r2SCAN run on HfZrPt2Cu2In2 (space group P-4m2) finished: bulk modulus = 159 GPa
r2SCAN run on RaCe2EuO6 (space group Pmc2_1) finished: site moments (Ce) = 0.18 μB, site moments (Eu) = 6.49 μB
HSE06 run on rock salt HfN finished: density of states within about 0.4 eV of the Fermi level = 0.259 states/eV per atom, highest zone-centre vibration of the computed cell = 518.4 cm⁻¹
r2SCAN with spin–orbit coupling run on SiTe (space group Cmc2_1), negative charge carriers (e⁻) (remark: The undoped crystal's own electrons and holes change the coefficient by 10 μV/K or more up to 10¹⁸ per cm³ at 600 K and up to 10¹⁹ at 900 K, and the second set's often at heavier doping and lower temperature too. Those values hang on the gap, and on giving electrons and holes the same relaxation time. r2SCAN usually makes a gap too narrow. HSE06 gives these bands a gap of 0.91 eV) finished: Seebeck coefficient at 600 K (doping 1e+18 per cm³) = -479 μV/K, Seebeck coefficient at 600 K (doping 1e+19 per cm³) = -313 μV/K, Seebeck coefficient at 600 K (doping 1e+20 per cm³) = -134 μV/K, Seebeck coefficient at 600 K (doping 1e+21 per cm³) = -60 μV/K
r2SCAN run on chalcopyrite AgAlS2 (space group I-42d) finished: elastic constant (C11) = 92.2 GPa, elastic constant (C12) = 61.3 GPa, elastic constant (C13) = 61.5 GPa, elastic constant (C33) = 82.8 GPa, elastic constant (C44) = 24.3 GPa, elastic constant (C66) = 32.1 GPa
r2SCAN run on Y3C4 (space group P4/mnc) finished: theoretical band gap = 0.00 eV
mBEEF run on TaSi2 (space group P3112), Sn substituting for Ta, 1 in 9 (remark: doubtful: it includes the strain energy of another functional's geometry) finished: substitution energy = 5.32 eV
r2SCAN+rVV10 run on BaSr3Bi2O (space group I4mm) finished: rms displacement along one axis at 298 K (Ba) = 0.112 Å, rms displacement along one axis at 298 K (Sr) = 0.104 Å, rms displacement along one axis at 298 K (Bi) = 0.101 Å, rms displacement along one axis at 298 K (O) = 0.107 Å
r2SCAN run on CoSi2 on InAs(110) finished: interface energy = 1.41 J/m²
HSE06+D3 run on Ge5Se4S (space group Cmcm) finished: theoretical least direct gap = 0.41 eV, density = 4.77 g/cm³
HSE06 with r2SCAN's spin-orbit shift run on ZrS2/phosphorene heterobilayer (remark: unreliable, as it has next to no gap) finished: theoretical lower sheet's gap = 1.55 eV, theoretical upper sheet's gap = 1.98 eV
r2SCAN run on Pd7Cu4Sn (space group P-3m1) finished: absorption of a small sphere in water (400 to 700 nm) = 22 μm²/μm³, absorption of a small sphere in water (700 to 1350 nm) = 4.7 μm²/μm³
r2SCAN+rVV10 run on Cs4H2BrF (space group Imma) finished: distance to the next valence band = 0.00 eV
r2SCAN with spin–orbit coupling run on AgZn2AlTe4 (space group I-42m), holes finished: highest power factor over relaxation time (300 K) = 6.0 ×10¹⁰ W/(m K² s), highest power factor over relaxation time (600 K) = 18 ×10¹⁰ W/(m K² s), highest power factor over relaxation time (900 K) = 34 ×10¹⁰ W/(m K² s)
PBEsol run on BaSWO6 (space group P3) finished: hole mass (harmonic mean over directions) = 5.173 m_e, shear modulus (Hill average) = 10.86 GPa, Young's modulus (Hill average) = 30.26 GPa, elastic constant C11 = 65.36 GPa, elastic constant C12 = 53.27 GPa
r2SCAN+rVV10 run on C12H18BrN4O3Re (space group P-1) finished: electrons per atom (filled shells, N 2p) = 3.5, band centre from the valence band top (filled shells, N 2p) = -5.38 eV, electrons per atom (filled shells, H 1s) = 0.6, band centre from the valence band top (filled shells, H 1s) = -5.39 eV, electrons per atom (filled shells, Re 5d) = 5.8, band centre from the valence band top (filled shells, Re 5d) = -2.03 eV